Computed values

crystal  space group  functional  total spin moment [μB/formula unit]
Gd2Os2O11  I4/mmm  r²SCAN  0.00
CsNbTeO$_{6}$  Imma  r²SCAN  0.00